Calculated properties

La<sub>6</sub>MgAg (space group I4/mmm, tetragonal) by DFT-r2SCAN -> ω<sub>p</sub> 2.65 eV, rms electron group velocity at E<sub>F</sub> 3.14 ×10⁵ m/s, figure of merit ρ<sub>0λ</sub> 24.2 ×10⁻¹⁶ Ω m², lowest Drude plasma frequency 1.39 eV, ħω_p (max) 3.10 eV, figure of merit ρλ along the optimal transport axis 18.1 ×10⁻¹⁶ Ω m²
Sc<sub>4</sub>PtAu<sub>3</sub> (space group Pmmm, orthorhombic) by DFT-r2SCAN -> ω<sub>p</sub> 5.47 eV, rms electron group velocity at E<sub>F</sub> 6.11 ×10⁵ m/s, figure of merit ρ<sub>0λ</sub> 10.6 ×10⁻¹⁶ Ω m², lowest Drude plasma frequency 5.32 eV, ħω_p (max) 5.74 eV, figure of merit ρλ along the optimal transport axis 9.31 ×10⁻¹⁶ Ω m²
CaY<sub>2</sub>In<sub>9</sub> (space group P4/mmm, tetragonal) by DFT-r2SCAN -> ω<sub>p</sub> 5.90 eV, rms electron group velocity at E<sub>F</sub> 8.49 ×10⁵ m/s, figure of merit ρ<sub>0λ</sub> 13.0 ×10⁻¹⁶ Ω m², lowest Drude plasma frequency 5.86 eV, ħω_p (max) 5.98 eV, figure of merit ρλ along the optimal transport axis 12.8 ×10⁻¹⁶ Ω m²
Pd<sub>2</sub>AuSn<sub>2</sub> (space group P-3m1, trigonal) by DFT-r2SCAN -> ω<sub>p</sub> 5.30 eV, rms electron group velocity at E<sub>F</sub> 9.03 ×10⁵ m/s, figure of merit ρ<sub>0λ</sub> 16.2 ×10⁻¹⁶ Ω m², lowest Drude plasma frequency 4.50 eV, ħω_p (max) 5.65 eV, figure of merit ρλ along the optimal transport axis 14.5 ×10⁻¹⁶ Ω m²
Ba2Sr3Bi3 (space group P63/mcm) by r2SCAN+rVV10 -> ω<sub>p</sub> 0.82 eV, rms electron group velocity at E<sub>F</sub> 2.78 ×10⁵ m/s, figure of merit ρ<sub>0λ</sub> 211 ×10⁻¹⁶ Ω m², lowest Drude plasma frequency 0.49 eV, ħω_p (max) 1.24 eV, figure of merit ρλ along the optimal transport axis 98.1 ×10⁻¹⁶ Ω m²
TiFePt6 (space group P4/mmm) by DFT-r2SCAN -> ω<sub>p</sub> 3.08 eV, rms electron group velocity at E<sub>F</sub> 3.35 ×10⁵ m/s, figure of merit ρ<sub>0λ</sub> 19.5 ×10⁻¹⁶ Ω m², lowest Drude plasma frequency 2.94 eV, ħω_p (max) 3.14 eV, figure of merit ρλ along the optimal transport axis 18.5 ×10⁻¹⁶ Ω m²
Sc<sub>9</sub>In<sub>2</sub>Al (space group P4/mmm, tetragonal) by DFT-r2SCAN -> ω<sub>p</sub> 2.52 eV, rms electron group velocity at E<sub>F</sub> 2.97 ×10⁵ m/s, figure of merit ρ<sub>0λ</sub> 25.0 ×10⁻¹⁶ Ω m², lowest Drude plasma frequency 2.28 eV, ħω_p (max) 2.63 eV, figure of merit ρλ along the optimal transport axis 23.1 ×10⁻¹⁶ Ω m²
Y8CS3 (space group R-3m) by r2SCAN+rVV10 -> ω<sub>p</sub> 1.15 eV, rms electron group velocity at E<sub>F</sub> 2.35 ×10⁵ m/s, figure of merit ρ<sub>0λ</sub> 95.7 ×10⁻¹⁶ Ω m², lowest Drude plasma frequency 0.91 eV, ħω_p (max) 1.25 eV, figure of merit ρλ along the optimal transport axis 83.0 ×10⁻¹⁶ Ω m²
LaPtZn2Si (space group Imm2) by DFT-r2SCAN -> ω<sub>p</sub> 4.88 eV, rms electron group velocity at E<sub>F</sub> 6.05 ×10⁵ m/s, figure of merit ρ<sub>0λ</sub> 13.5 ×10⁻¹⁶ Ω m², lowest Drude plasma frequency 4.58 eV, ħω_p (max) 5.15 eV, figure of merit ρλ along the optimal transport axis 11.8 ×10⁻¹⁶ Ω m²
Mg3Ni7B2 (space group R-3m) by DFT-r2SCAN -> ω<sub>p</sub> 3.19 eV, rms electron group velocity at E<sub>F</sub> 3.27 ×10⁵ m/s, figure of merit ρ<sub>0λ</sub> 18.1 ×10⁻¹⁶ Ω m², lowest Drude plasma frequency 2.91 eV, ħω_p (max) 3.68 eV, figure of merit ρλ along the optimal transport axis 14.4 ×10⁻¹⁶ Ω m²
CsCl-type dysprosium antimonide by r2SCAN+rVV10 -> ω<sub>p</sub> 3.91 eV, rms electron group velocity at E<sub>F</sub> 5.68 ×10⁵ m/s, figure of merit ρ<sub>0λ</sub> 19.7 ×10⁻¹⁶ Ω m²
Tm<sub>2</sub>ReC<sub>2</sub> (space group Pnma, orthorhombic) by DFT-r2SCAN -> ω<sub>p</sub> 2.71 eV, rms electron group velocity at E<sub>F</sub> 3.51 ×10⁵ m/s, figure of merit ρ<sub>0λ</sub> 25.9 ×10⁻¹⁶ Ω m², lowest Drude plasma frequency 2.35 eV, ħω_p (max) 2.87 eV, figure of merit ρλ along the optimal transport axis 22.4 ×10⁻¹⁶ Ω m²
MgAgGa<sub>2</sub> (space group P4/mmm, tetragonal) by DFT-r2SCAN -> ω<sub>p</sub> 9.37 eV, rms electron group velocity at E<sub>F</sub> 13.9 ×10⁵ m/s, figure of merit ρ<sub>0λ</sub> 7.99 ×10⁻¹⁶ Ω m², lowest Drude plasma frequency 8.44 eV, ħω_p (max) 9.80 eV, figure of merit ρλ along the optimal transport axis 7.36 ×10⁻¹⁶ Ω m²
bismuth (space group Cmmm, orthorhombic) by r2SCAN+rVV10 -> ω<sub>p</sub> 9.47 eV, rms electron group velocity at E<sub>F</sub> 15.6 ×10⁵ m/s, figure of merit ρ<sub>0λ</sub> 8.93 ×10⁻¹⁶ Ω m², lowest Drude plasma frequency 5.85 eV, ħω_p (max) 11.05 eV, figure of merit ρλ along the optimal transport axis 6.76 ×10⁻¹⁶ Ω m²
Ti<sub>4</sub>Cu<sub>2</sub>N (space group Fd-3m, cubic) by DFT-r2SCAN -> ω<sub>p</sub> 1.89 eV, rms electron group velocity at E<sub>F</sub> 1.81 ×10⁵ m/s, figure of merit ρ<sub>0λ</sub> 26.6 ×10⁻¹⁶ Ω m², transport spin polarization 21 %
K5WO6 (space group C2/m) by DFT-r2SCAN -> ω<sub>p</sub> 0.59 eV, rms electron group velocity at E<sub>F</sub> 0.57 ×10⁵ m/s, figure of merit ρ<sub>0λ</sub> 87.0 ×10⁻¹⁶ Ω m², lowest Drude plasma frequency 0.31 eV, ħω_p (max) 0.76 eV, figure of merit ρλ along the optimal transport axis 53.5 ×10⁻¹⁶ Ω m²